Simulation summary

Fe14ZnSi [P4/mmm]; r²SCAN + SOC; magnetic hardness parameter κ: 0.22; spin-only magnetisation: 2.22 T
Mn$_3$Sn$_2$Ge [P6/mmm, hexagonal]; r²SCAN + SOC; magnetic hardness parameter κ: 0.92; theoretical (BH)_max: 132 kJ/m³; spin-only magnetisation: 0.82 T